Q: What does r2SCAN with HSE06 band edges give for a v_O center in tetragonal WSrO4 (remark: further charges may be stable)?
A: The (2+/1+) defect level above the top of the valence band is 2.42 eV, the (2+/1+) defect level below the bottom of the conduction band is 3.63 eV, the (1+/0) defect level above the top of the valence band is 3.45 eV and the (1+/0) defect level below the bottom of the conduction band is 2.59 eV.

Task: estimate the r2SCAN result for La_Al–Ca_Al in corundum (Al2O3) (remark: the host may rearrange around Ca_Al–La_Al(+1)).
Answer: (2+/1+) defect level above the top of the valence band -0.17 eV and (1+/0) defect level above the top of the valence band 0.15 eV

Task: estimate the HSE06 result for H vacancy in C9H7NO4Zn (space group C2/c) (site 8f at 0.23 0.17 0.12).
Answer: (1+/0) defect level above the top of the valence band 2.76 eV, (1+/0) defect level below the bottom of the conduction band 1.94 eV, (0/1-) defect level above the top of the valence band 3.22 eV and (0/1-) defect level below the bottom of the conduction band 1.47 eV

Q: What does DD-RSH-CAM give for interstitial H in InGa2N3 (space group Cmc21)?
A: The (1+/0) defect level above the top of the valence band is 2.41 eV and the (1+/0) defect level below the bottom of the conduction band is 0.02 eV.

Task: estimate the r2SCAN with HSE06 band edges result for a v_O center in barium tetragermanate-type BaSi4O9 (space group P321) (site 6g at 0.11 0.79 0.33).
Answer: (2+/0) defect level above the top of the valence band 3.50 eV, (2+/0) defect level below the bottom of the conduction band 2.95 eV, (0/1-) defect level above the top of the valence band 5.98 eV, (0/1-) defect level below the bottom of the conduction band 0.48 eV, (1-/2-) defect level above the top of the valence band 6.36 eV and (1-/2-) defect level below the bottom of the conduction band 0.09 eV

Task: estimate the r2SCAN with HSE06 band edges result for F on O's site in Mg2ZnO3 (space group Cmc21) (site 4a at 0 0.33 0.89).
Answer: (1+/0) defect level above the top of the valence band 4.19 eV and (1+/0) defect level below the bottom of the conduction band 0.11 eV

Q: What does r2SCAN with HSE06 band edges give for Cd on Si's site in α-quartz SiO2 (space group P3221) (remark: further charges may be stable)?
A: The (1-/2-) defect level above the top of the valence band is 4.31 eV and the (1-/2-) defect level below the bottom of the conduction band is 3.47 eV.

Q: What does r2SCAN with HSE06 band edges give for an As_Al center in cubic ordered AlSb0.125As0.875 (space group F-43m) (site 16e at 0.13 0.13 0.13)?
A: The (2+/1+) defect level above the top of the valence band is 0.44 eV, the (2+/1+) defect level below the bottom of the conduction band is 1.22 eV, the (1+/0) defect level above the top of the valence band is 0.88 eV and the (1+/0) defect level below the bottom of the conduction band is 0.77 eV.

Q: What does r2SCAN with HSE06 band edges give for an O_F center in orthorhombic HfBa3F10 (space group Cmcm) (site 8g at 0.16 0.6 0.25)?
A: The (0/1-) defect level above the top of the valence band is 4.05 eV and the (0/1-) defect level below the bottom of the conduction band is 4.90 eV.

Q: What does r2SCAN+rVV10 with HSE06 band edges give for a Ta_Zr center in 1T-ZrS2 (space group P-3m1)?
A: The (1+/0) defect level above the top of the valence band is 1.38 eV and the (1+/0) defect level below the bottom of the conduction band is 0.30 eV.

Q: What does r2SCAN with HSE06 band edges give for a Cl_S center in changchengite (IrBiS) (remark: further charges may be stable)?
A: The (1+/0) defect level above the top of the valence band is 1.39 eV and the (1+/0) defect level below the bottom of the conduction band is 0.01 eV.

Task: estimate the PBE0 result for Zr on Hf's site next to a vacancy of Hf in HfO2 (space group Pca21) (remark: the host may rearrange around Zr_Hf–v_Hf(-1); Zr_Hf–v_Hf can rearrange into a lower defect).
Answer: (1-/2-) defect level above the top of the valence band 2.22 eV

Task: estimate the HSE06 result for an In_Mg center in monoclinic InMg2AgSe4 (space group Cm) (site 2a at 0.23 0 0.58).
Answer: (1+/0) defect level above the top of the valence band 1.13 eV and (1+/0) defect level below the bottom of the conduction band 0.03 eV

Q: What does PBE0 give for Ta_Zr–Si_Zr in monoclinic ZrO2 (space group P21/c)?
A: The (2+/1+) defect level above the top of the valence band is 0.94 eV and the (1+/1-) defect level above the top of the valence band is 5.09 eV.

Task: estimate the HSE06 result for a v_Mg center in chalcopyrite SnMgAs2 (remark: further charges may be stable).
Answer: (1-/2-) defect level above the top of the valence band 0.64 eV and (1-/2-) defect level below the bottom of the conduction band 0.66 eV

Task: estimate the HSE06 result for a Ge_i center in scheelite-type HfGeO4 (remark: further charges may be stable).
Answer: (4+/2+) defect level above the top of the valence band 3.53 eV, (4+/2+) defect level below the bottom of the conduction band 2.71 eV, (2+/0) defect level above the top of the valence band 4.04 eV, (2+/0) defect level below the bottom of the conduction band 2.20 eV, (0/2-) defect level above the top of the valence band 4.51 eV and (0/2-) defect level below the bottom of the conduction band 1.73 eV

Task: estimate the r2SCAN with HSE06 band edges result for a F_O center in B-Nb2O5 (space group C2/c) (site 8f at 0.11 0.45 0.97) (remark: further charges may be stable).
Answer: (1+/0) defect level above the top of the valence band 3.61 eV

Q: What does r2SCAN with HSE06 band edges give for a v_O center in monoclinic MoLiRbO4 (space group Cc) (site 4a at 0.12 0.06 0.78)?
A: The (2+/0) defect level above the top of the valence band is 3.15 eV, the (2+/0) defect level below the bottom of the conduction band is 2.98 eV, the (0/1-) defect level above the top of the valence band is 5.89 eV and the (0/1-) defect level below the bottom of the conduction band is 0.24 eV.

Q: What does PBE0 give for Si on Sc's site next to Si on Sc's site in cubic Sc2O3 (space group Ia-3) (remark: the host may rearrange around Si_Sc–Si_Sc(+4))?
A: The (4+/3+) defect level above the top of the valence band is 0.81 eV.

Task: estimate the HSE06 result for interstitial Li in amorphous ZrSiO4 (mean over sites) (remark: this method failed its lab check; a learned potential made the glass; the carrier often lies away from the defect).
Answer: (1+/0) defect level above the top of the valence band 4.77 eV and (1+/0) defect level below the bottom of the conduction band 0.80 eV

Task: estimate the r2SCAN with HSE06 band edges result for Be on B's site in LiGeBO4 (space group I-4) (remark: further charges may be stable).
Answer: (0/1-) defect level above the top of the valence band 1.70 eV and (0/1-) defect level below the bottom of the conduction band 5.09 eV

Task: estimate the r2SCAN with HSE06 band edges result for a Cl_O center in rhombohedral WLu6O12 (space group R-3) (site 18f at 0.03 0.18 0.89) (remark: further charges may be stable).
Answer: (1+/0) defect level above the top of the valence band 3.51 eV

Q: What does HSE06 give for a v_O center in monoclinic Ta3BiO9 (space group P21/m) (site 2e at 0.09 0.25 0.98) (remark: further charges may be stable; By its imaginary polar vibration the perfect crystal would distort at 0 K, and these numbers are for the undistorted form)?
A: The (2+/1+) defect level above the top of the valence band is 4.25 eV and the (2+/1+) defect level below the bottom of the conduction band is 0.00 eV.

Q: What does r2SCAN with HSE06 band edges give for Ga vacancy in AgZnGaS3 (space group Cm)?
A: The (2-/3-) defect level above the top of the valence band is 1.66 eV and the (2-/3-) defect level below the bottom of the conduction band is 0.27 eV.